- C16H19ClFN [P-1, No. 2]: r2SCAN r²SCAN bandgap excluding SOC 4.21 eV
- Mg2InTaN4 [I-42m, No. 121]: r2SCAN r²SCAN bandgap excluding SOC 2.43 eV
- C28H28Br2Cd2N4O10 [P-1]: r2SCAN r²SCAN bandgap excluding SOC 3.09 eV
- Rb2BaCdBi2 [Pmc21, No. 26]: r2SCAN r²SCAN bandgap excluding SOC 0.12 eV